CuAl (Pm-3m) | r2SCAN | plasma energy ħω_p 7.30 eV | v_F,rms 9.93 ×10⁵ m/s | ρ_0λ product 9.95 ×10⁻¹⁶ Ω m²
ScZr2N3, (10-10) film, about 11 Å thick ({211} on the underlying cubic axes), with C for the outermost N | r2SCAN | electronic density of states near the Fermi level (within about 0.2 eV) 0.386 states/eV per atom